Simulation summary

Cu3GeN (space group #221) was studied in DFT-PBEsol (remark: without LO-TO splitting), where its highest optical phonon frequency at Γ equals 483 1/cm.
Hf5RhSb2 (space group I4/mcm) was studied in DFT-r2SCAN, where its V/N equals 21 A^3/atom.
TbMoO4Cl (space group C2/m) was studied in DFT-r2SCAN, where its elastic constant C44 equals 15.0 GPa, its elastic constant C55 equals 35.9 GPa, its elastic constant C66 equals 6.0 GPa, its elastic constant C15 equals 9.6 GPa, its elastic constant C25 equals -4.1 GPa and its elastic constant C35 equals -5.0 GPa.
Within DFT-r2SCAN, the (3 1 1) YScRu2 surface (space group #225) is found to have a work function φ of 3.2 eV.